Simulation summary

crystal  space group  theory  result
Ca3F4Mn2N2  Immm  HSE  cell volume 305.8 Å³; number of atoms in the cell 22
CMgScY2  P4/mmm  PET-MAD-S 1.6 (machine-learned potential)  cell volume 113.8 Å³; number of formula units Z 1
GeSi  P63/mmc  r²SCAN  cell volume 71.47 Å³; number of formula units Z 2
L10 PtZn  -  MACE-MPA-0 (machine-learned potential)  cell volume (Z = 1) 29.16 Å³
ordered CdSe0.5Te0.5  P-4m2  GGA-PBEsol  cell volume 123.4 Å³; number of atoms in the cell 4; volume per atom 30.85 Å³
CaH6RuSr  F-43m  SevenNet-0 (machine-learned potential)  cell volume (Z = 4) 413.5 Å³
Zn3O2S  P42/mnm  r2SCAN+rVV10  cell volume 348.2 Å³; number of formula units Z 4
Al5AsP3Sb  R3m  DFT-LDA  cell volume (hexagonal axes) 659.4 Å³; number of formula units Z 3